DFT results

cubic ZrOS(110) deposited on hexagonal MoS2(0001) was studied in r2SCAN+rVV10, where its interface separation energy equals 0.283 J m-2, its shortest interatomic distance across the interface equals 3.11 Å and its interface dipole potential step ΔV equals 0.297 eV. C2/c ZnSiO3(110) on Fm-3m KF(100) was studied in r2SCAN+rVV10, where its interface separation energy equals 0.53 J m-2, its shortest interatomic distance across the interface equals 1.93 Å and its interface dipole potential step ΔV equals 2.48 eV. tetragonal Nb3Si(110) deposited on body-centered cubic W(110) was studied in r2SCAN+rVV10, where its interface separation energy equals 5.73 J m-2, its shortest interatomic distance across the interface equals 2.60 Å and its ΔΦ (film relative to the substrate) equals -0.64 eV. Within r2SCAN+rVV10, cubic MgAl2O4(110) deposited on cubic ZnAl2O4(110) is found to have an interface separation energy of 4.82 J m-2, a shortest interatomic distance across the interface of 1.91 Å and an interface dipole potential step ΔV of -1.06 eV. P42/mnm Bi2MgO6(110) on Pm-3m SrTiO3(110) was studied in r2SCAN+rVV10, where its interface separation energy equals 1.56 J m-2, its shortest interatomic distance across the interface equals 2.04 Å and its interface dipole potential step ΔV equals 1.41 eV. P4mm BaTiO3(100) on R-3m Ba3P2O8(0001) was studied in r2SCAN+rVV10, where its interface separation energy equals 0.720 J m-2, its shortest interatomic distance across the interface equals 2.09 Å and its interface dipole potential step ΔV equals 2.92 eV. Within r2SCAN+rVV10, Pm-3n V3Ge(110) on C2/m Ni3Sn4(100) is found to have an interface separation energy of 4.15 J m-2, a shortest interatomic distance across the interface of 2.47 Å and a ΔΦ (film relative to the substrate) of -0.527 eV. Within r2SCAN+rVV10, cubic GeTe(111) deposited on cubic Cs2SnCl6(111) is found to have an interface separation energy of 0.19 J m-2, a shortest interatomic distance across the interface of 3.44 Å and an interface dipole potential step ΔV of 0.35 eV. Within r2SCAN+rVV10, Pnma PdSi(101) on P-4m2 InGaAs2(112) [zincblende (110)] (remark: this method failed a lab check: work of separation) is found to have an interface separation energy of 1.24 J m-2. cubic CuBr(110) deposited on cubic AlP(110) was studied in r2SCAN+rVV10, where its interface separation work (W_sep) equals 1.27 J m-2, its shortest interatomic distance across the interface equals 2.17 Å and its interfacial dipole shift equals -0.38 eV. Ir(001) in contact with Y2Si2O7(110) was studied in r2SCAN+rVV10 (remark: this method failed a lab check: a work of adhesion's change between two substrates), where its work of interfacial separation per unit area equals 1.56 J m-2, its adhesion energy Wad (capped at twice the metal's surface energy) equals 1.56 J m-2 and its equilibrium wetting angle θeq equals 124 °. stannite-type Cu2CdSnTe4(001) deposited on orthorhombic Rh2S3(100) was studied in r2SCAN+rVV10, where its interface separation energy equals 1.00 J m-2, its shortest interatomic distance across the interface equals 2.31 Å and its interface dipole potential step ΔV equals -0.81 eV. Within r2SCAN+rVV10, Fe2P-type Pd2Si(11-21) deposited on orthorhombic Cu3Sn(100) is found to have an interface separation energy of 2.59 J m-2, a shortest interatomic distance across the interface of 2.34 Å and a ΔΦ (film relative to the substrate) of 0.36 eV. Within r2SCAN+rVV10, Pnma Sb2Se3(100) on I4mm Pb2ZrTiO6(110) [perovskite (100)] is found to have an interface separation energy of 0.39 J m-2, a shortest interatomic distance across the interface of 2.73 Å and an interface dipole potential step ΔV of -0.18 eV. Within r2SCAN+rVV10, cubic ZnGa2O4(111) deposited on rhombohedral InF3(01-12) is found to have an interface separation energy of 1.70 J m-2, a shortest interatomic distance across the interface of 1.89 Å and an interface dipole potential step ΔV of -0.31 eV. Within r2SCAN+rVV10, body-centered cubic Mo(111) deposited on cubic TiW(111) [bcc (111)], fit 2 is found to have an interface separation energy of 7.40 J m-2, a shortest interatomic distance across the interface of 2.70 Å and a ΔΦ (film relative to the substrate) of -0.471 eV.